## MgTaAu2 (I4/mmm), on the lattice of MgTaIr2
PBEsol results
intrinsic resistivity at 300 K: 21.8 μΩ-cm

## Ni2P (P-62m)
r²SCAN results
intrinsic resistivity at 300 K: 41.0 μΩ-cm
experimental value: resistivity = 32 μΩ cm (293 K)